DFT results

[r2SCAN] Ge2O3F2 (P-1, No. 2), calculated at 600 K: upper cut-off frequency enclosing 50% of the integrated spectral thermal conductivity κ(ω) = 93 1/cm, upper cut-off frequency enclosing 90% of the integrated spectral thermal conductivity κ(ω) = 281 1/cm
[r2SCAN] wadeite-type potassium tetrasilicate, calculated at 300 K: upper cut-off frequency enclosing 50% of the integrated spectral thermal conductivity κ(ω) = 81 1/cm, upper cut-off frequency enclosing 90% of the integrated spectral thermal conductivity κ(ω) = 383 1/cm
[r2SCAN] chalcopyrite zinc germanium nitride, calculated at 600 K: upper cut-off frequency enclosing 50% of the integrated spectral thermal conductivity κ(ω) = 81 1/cm, upper cut-off frequency enclosing 90% of the integrated spectral thermal conductivity κ(ω) = 185 1/cm
[r2SCAN] BiNiIO6 (P-31c), at 300 K: upper cut-off frequency enclosing 50% of the integrated spectral thermal conductivity κ(ω) = 57 1/cm, upper cut-off frequency enclosing 90% of the integrated spectral thermal conductivity κ(ω) = 251 1/cm
[r2SCAN+rVV10] rubidium neodymium telluride (RbNdTe4) (P4/nbm, No. 125), calculated at 300 K: upper cut-off frequency enclosing 50% of the integrated spectral thermal conductivity κ(ω) = 33 1/cm, upper cut-off frequency enclosing 90% of the integrated spectral thermal conductivity κ(ω) = 72 1/cm
[r2SCAN] CaAl2S4 (calcium thioaluminate) (Fddd, No. 70), calculated at 600 K: upper cut-off frequency enclosing 50% of the integrated spectral thermal conductivity κ(ω) = 52 1/cm, upper cut-off frequency enclosing 90% of the integrated spectral thermal conductivity κ(ω) = 229 1/cm
[r2SCAN] copper chromium hafnium sulfide (CuCrHfS4) (Cm, No. 8), calculated at 600 K: upper cut-off frequency enclosing 50% of the integrated spectral thermal conductivity κ(ω) = 35 1/cm, upper cut-off frequency enclosing 90% of the integrated spectral thermal conductivity κ(ω) = 120 1/cm
[r2SCAN] Zn2GaSbO6 (R3, No. 146), calculated at 300 K: upper cut-off frequency enclosing 50% of the integrated spectral thermal conductivity κ(ω) = 64 1/cm, upper cut-off frequency enclosing 90% of the integrated spectral thermal conductivity κ(ω) = 193 1/cm
[r2SCAN+rVV10] ordered SrSe0.2S0.8 (C2/m, No. 12), calculated at 600 K: upper cut-off frequency enclosing 50% of the integrated spectral thermal conductivity κ(ω) = 57 1/cm, upper cut-off frequency enclosing 90% of the integrated spectral thermal conductivity κ(ω) = 123 1/cm
[r2SCAN] CuAu-type copper indium sulfide, calculated at 300 K: upper cut-off frequency enclosing 50% of the integrated spectral thermal conductivity κ(ω) = 35 1/cm, upper cut-off frequency enclosing 90% of the integrated spectral thermal conductivity κ(ω) = 88 1/cm
[r2SCAN+rVV10] ordered CaSe0.8S0.2 (Immm, No. 71), calculated at 600 K: upper cut-off frequency enclosing 50% of the integrated spectral thermal conductivity κ(ω) = 63 1/cm, upper cut-off frequency enclosing 90% of the integrated spectral thermal conductivity κ(ω) = 126 1/cm
[r2SCAN] CdSiAsP (Cc, No. 9), calculated at 600 K: upper cut-off frequency enclosing 50% of the integrated spectral thermal conductivity κ(ω) = 32 1/cm, upper cut-off frequency enclosing 90% of the integrated spectral thermal conductivity κ(ω) = 79 1/cm
[r2SCAN] barium hafnium zirconium oxide (Ba3HfZr2O9) (P-3m1, No. 164), calculated at 300 K: upper cut-off frequency enclosing 50% of the integrated spectral thermal conductivity κ(ω) = 100 1/cm, upper cut-off frequency enclosing 90% of the integrated spectral thermal conductivity κ(ω) = 291 1/cm
[r2SCAN+rVV10] rubidium gadolinium sulfide (RbGdS2) (R-3m, No. 166), calculated at 300 K: upper cut-off frequency enclosing 50% of the integrated spectral thermal conductivity κ(ω) = 56 1/cm, upper cut-off frequency enclosing 90% of the integrated spectral thermal conductivity κ(ω) = 104 1/cm
[r2SCAN] Y3CuGeS7 (P63, No. 173), calculated at 600 K: upper cut-off frequency enclosing 50% of the integrated spectral thermal conductivity κ(ω) = 42 1/cm, upper cut-off frequency enclosing 90% of the integrated spectral thermal conductivity κ(ω) = 93 1/cm
[r2SCAN] BaY6Si3B6O24F2 (P3m1, No. 156), calculated at 600 K: upper cut-off frequency enclosing 50% of the integrated spectral thermal conductivity κ(ω) = 57 1/cm, upper cut-off frequency enclosing 90% of the integrated spectral thermal conductivity κ(ω) = 197 1/cm